First-principles data

MgRh6Pt (space group C2/m) by rMS-RPBEl -> average DOS within approximately ±0.2 eV of the Fermi level 1.098 states/eV per atom
Zr3Ni4Ge4 (space group Immm) by r²SCAN + SOC (remark: The undoped crystal's own electrons and holes change the coefficient by 10 μV/K or more up to 10²⁰ per cm³ at 300 K, up to 10²¹ at 600 K and up to 10²¹ at 900 K, and the second set's often at heavier doping and lower temperature too. Those values hang on the overlap, and on giving electrons and holes the same relaxation time. HSE06 gives these bands no gap) -> a-axis Seebeck coefficient αa (undoped, T = 300 K) 14 μV/K, a-axis Seebeck coefficient αa (undoped, T = 600 K) 23 μV/K, a-axis Seebeck coefficient αa (undoped, T = 900 K) 25 μV/K, b-axis Seebeck coefficient αb (undoped, T = 300 K) 30 μV/K, b-axis Seebeck coefficient αb (undoped, T = 600 K) 35 μV/K, b-axis Seebeck coefficient αb (undoped, T = 900 K) 23 μV/K
Cu5Sn2S7 (space group Cc) by r²SCAN -> 3d-projected electron count per Cu site in the occupied bands 9.7, normalized first moment of the occupied Cu 3d projected density of states about EF -2.07 eV, 5s-projected electron count per Sn site in the occupied bands 1.3, normalized first moment of the occupied Sn 5s projected density of states about EF -8.83 eV, 5p-projected electron count per Sn site in the occupied bands 2.0, 3p-projected electron count per S site in the occupied bands 4.8
BaCaLa2In4 (space group R-3m) by r²SCAN -> K0 39 GPa
Ti2Ni2AlSb (space group I-42d), temperature: 600 K by r²SCAN -> ω at 50% κph accumulation (100 nm grains) 87 cm-1, ω at 90% κph accumulation (100 nm grains) 201 cm-1
Ba2MgAs2 (space group Cmc21), O_As center, 4a position with (x, y, z) = (0, 0.17, 0.71) by r²SCAN+rVV10 with HSE06 band edges -> number of unpaired electrons in the +1 charge state 0.00, number of unpaired electrons in the 0 charge state 1
TiNi9Ge2 (space group P4/mmm) by r²SCAN -> E_form -0.32 eV/atom
ordered Sr0.8Ca0.2O (space group I4/m) by r²SCAN0 -> total magnetic moment per atom 0.00 μB/atom
CaLaFeSnO6 (space group Pc) by r²SCAN+U -> mean atomic volume 12.4 A^3/atom
ZrTa3Si3Ge (space group Pm) by vdW-DF-cx -> mean atomic volume 16.1 A^3/atom
CaYSi2 (space group Cmcm) by r²SCAN -> plasma energy ħω_p 1.41 eV, √⟨v_F²⟩ 2.87 ×10⁵ m/s, resistivity–mean free path product (ρλ) 87.5 ×10⁻¹⁶ Ω m², minimum plasma frequency 0.74 eV, plasma frequency along the direction where it is highest 1.72 eV, resistivity × MFP along the best axis 58.8 ×10⁻¹⁶ Ω m²
Co2MnSe4 (space group C2/m), temperature: 600 K by r²SCAN -> median speed of the phonons responsible for heat conduction along the easiest heat-flow direction 1.8 km s⁻¹, median lifetime of phonons carrying heat along the best-conducting direction 2.9 ps